{"formula": "orthorhombic SrTeO3 (strontium tellurite)", "sg": "Pbcn", "xc": "r²SCANh", "volume of the unit cell (80 atoms) [Å³]": 1535}
{"formula": "tetragonal Al7Ga3Co2Zr2", "sg": "I4mm", "xc": "r²SCAN", "volume of the unit cell [Å³]": 447.7, "number of formula units Z": 2}
{"formula": "triclinic SnP15", "sg": "P-1", "xc": "r²SCAN+rVV10", "volume of the unit cell [Å³]": 683.2, "number of formula units Z": 2, "volume per atom [Å³]": 21.35}
{"formula": "orthorhombic Mn3Li2F12", "sg": "Cmm2", "xc": "r²SCAN+U", "volume of the unit cell [Å³]": 389.0, "number of atoms in the cell": 34}
{"formula": "cubic PrB6 (praseodymium hexaboride)", "sg": "Pm-3m", "xc": "vdW-DF2", "volume of the unit cell [Å³]": 73.01, "number of atoms in the cell": 7}
{"formula": "trigonal Ni4K2O7", "sg": "P-31m", "xc": "PBE+U", "volume of the unit cell [Å³]": 155.9, "number of atoms in the cell": 13, "volume per atom [Å³]": 11.99}
{"formula": "orthorhombic AlTi2Hf", "sg": "Cmcm", "xc": "r²SCAN", "volume of the unit cell [Å³]": 286.2, "number of formula units Z": 4}
{"formula": "tetragonal AgLa2LiO2S2", "sg": "P-4m2", "xc": "MACE-MPA-0 (machine-learned potential)", "volume of the unit cell (Z = 1) [Å³]": 146.2}
{"formula": "rhombohedral MgSiO3 (magnesium metasilicate)", "sg": "R3m", "xc": "DFT-LDA", "volume of the unit cell (hexagonal axes, 15 atoms) [Å³]": 152.1}
{"formula": "orthorhombic ZnGe2Se", "sg": "Pmn21", "xc": "HSE", "volume of the unit cell (Z = 2) [Å³]": 186.8}
{"formula": "tetragonal Pd2AuMg", "sg": "P4/mmm", "xc": "PET-OMat-S (machine-learned potential)", "volume of the unit cell [Å³]": 65.00, "number of formula units Z": 1}
{"formula": "YMgRh2", "sg": "P4/mmm", "xc": "r²SCAN", "volume of the unit cell (4 atoms) [Å³]": 69.36}
{"formula": "BiFe12O19", "sg": "Cmcm", "xc": "r²SCAN+U", "volume of the unit cell (Z = 4) [Å³]": 1398, "volume per atom [Å³]": 10.92}
{"formula": "tetragonal BiInSr", "sg": "P4/nmm", "xc": "r²SCAN", "volume of the unit cell [Å³]": 208.0, "number of atoms in the cell": 6}
{"formula": "monoclinic VLu2O5", "sg": "P21/m", "xc": "r²SCAN+U", "volume of the unit cell (16 atoms) [Å³]": 211.5, "volume per atom [Å³]": 13.22}
{"formula": "orthorhombic monopotassium phosphate", "xc": "r²SCAN", "volume of the unit cell (64 atoms) [Å³]": 774.4}
{"formula": "monoclinic BeAl6O10 (beryllium hexaaluminate)", "sg": "P21/c", "xc": "r²SCANh", "volume of the unit cell (136 atoms) [Å³]": 1168}
{"formula": "ZnSnO3", "sg": "R32", "xc": "PBE+D3(BJ)", "volume of the unit cell (hexagonal axes, 30 atoms) [Å³]": 353.7}
{"formula": "orthorhombic Bi2AlY5", "sg": "Pbam", "xc": "r²SCAN+rVV10", "volume of the unit cell (16 atoms) [Å³]": 460.2}
{"formula": "tetragonal FeNb2B2H", "sg": "P4/mbm", "xc": "r²SCAN", "volume of the unit cell (Z = 2) [Å³]": 116.8}
{"formula": "rock-salt lanthanum monotelluride", "sg": "Fm-3m", "xc": "rev-vdW-DF2", "volume of the unit cell (Z = 4) [Å³]": 273.0}
{"formula": "LiPrSn", "sg": "F-43m", "xc": "r²SCAN", "volume of the unit cell (Z = 4) [Å³]": 310.7}
{"formula": "tetragonal AgPdCaSi2", "sg": "I-4m2", "xc": "r²SCAN+D3(BJ)", "volume of the unit cell (10 atoms) [Å³]": 177.8}
{"formula": "monoclinic TaZrNa3Si3O12", "sg": "Cc", "xc": "r²SCAN", "volume of the unit cell (80 atoms) [Å³]": 1047}
{"formula": "orthorhombic HgSn2SeTe2", "sg": "Imm2", "xc": "PET-MAD-S 1.6 (machine-learned potential)", "volume of the unit cell (12 atoms) [Å³]": 354.6}
{"formula": "Ti3V13", "sg": "Amm2", "xc": "r²SCAN", "volume of the unit cell [Å³]": 465.3, "number of atoms in the cell": 32}
{"formula": "hexagonal GaNb4C3", "sg": "P63/mmc", "xc": "r²SCAN", "volume of the unit cell (16 atoms) [Å³]": 206.1}
{"formula": "monoclinic CoY3C4", "sg": "C2/m", "xc": "HSEsol", "volume of the unit cell [Å³]": 223.6, "number of formula units Z": 2}
{"formula": "Ba4SbCl5", "sg": "Immm", "xc": "GGA-PBEsol", "volume of the unit cell [Å³]": 731.0, "number of atoms in the cell": 20, "volume per atom [Å³]": 36.55}
{"formula": "tetragonal In2AgCuS4", "sg": "I-4", "xc": "DFT-LDA", "volume of the unit cell (Z = 2) [Å³]": 344.1}
{"formula": "tetragonal AlMn6Ge", "sg": "P4/mmm", "xc": "r²SCAN", "volume of the unit cell [Å³]": 111.4, "number of atoms in the cell": 8}
{"formula": "tetragonal BeSO4 (beryllium sulphate)", "sg": "I-4", "xc": "vdW-DF3-opt2", "volume of the unit cell (Z = 2) [Å³]": 137.8}